Computed values

Sc2Pd5Au5 in C2/m by r2SCAN -> nearest neighbours (Sc–Pd) 2.78 Å, nearest neighbours (Pd–Au) 2.83 Å, nearest neighbours (Sc–Au) 2.83 Å
Sr5P4 in Cmce by r²SCAN+rVV10 -> nearest neighbours (P–P) 2.31 Å, nearest neighbours (Sr–P) 3.03 Å
Sc3CrMn8 in P1 by r2SCAN -> nearest neighbours (Mn–Mn) 2.48 Å, nearest neighbours (Sc–Mn) 2.91 Å, nearest neighbours (Cr–Mn) 2.94 Å
TaNbCr4 in F-43m by r2SCAN -> nearest neighbours (Cr–Cr) 2.44 Å, nearest neighbours (Nb–Cr) 2.86 Å, nearest neighbours (Ta–Cr) 2.86 Å
RhZnAl3 in P21/c by r2SCAN -> nearest neighbours (Zn–Al) 2.45 Å, nearest neighbours (Rh–Al) 2.51 Å
Rb2KAsBr6 in Fm-3m by r²SCAN+rVV10 -> nearest neighbours (As–Br) 2.63 Å, nearest neighbours (K–Br) 3.03 Å, nearest neighbours (Rb–Br) 4.00 Å
La2SbO5F in P2_1/c by r2SCAN -> nearest neighbours (Sb–O) 1.94 Å, nearest neighbours (La–O) 2.44 Å, nearest neighbours (La–F) 2.48 Å
LaCo9Ga4 in I4/mcm by r2SCAN -> nearest neighbours (Co–Co) 2.35 Å, nearest neighbours (Co–Ga) 2.43 Å, nearest neighbours (La–Ga) 3.28 Å
C4H6HgN8S2 in P2_1/c by r²SCAN+rVV10 -> nearest neighbours (C–H) 1.09 Å, nearest neighbours (N–N) 1.29 Å, nearest neighbours (C–N) 1.33 Å, nearest neighbours (C–S) 1.73 Å, nearest neighbours (Hg–S) 2.41 Å
NiPt3 in I4/mmm by r2SCAN -> nearest neighbours (Ni–Pt) 2.72 Å, nearest neighbours (Pt–Pt) 2.72 Å
Sr3ZnGa2 in Cmmm by r2SCAN -> nearest neighbours (Sr–Ga) 3.35 Å, nearest neighbours (Sr–Zn) 3.36 Å
Na2MgPuTe4 in P2/m by r²SCAN+rVV10 -> nearest neighbours (Mg–Te) 3.00 Å, nearest neighbours (Pu–Te) 3.02 Å, nearest neighbours (Na–Te) 3.18 Å